Simulation summary

Within r2SCAN+rVV10, the cubic NbN (100)/CaGa2As2 (11-20) interface is found to have a minimum distance across the interface d_min of 2.62 Å and a dipole-induced potential shift at the interface of -0.542 eV.

In4 La3 Y1 in No. 123 was studied in r²SCAN, where its minimum Y–In interatomic distance equals 3.25 Å and its minimum La–In interatomic distance equals 3.42 Å.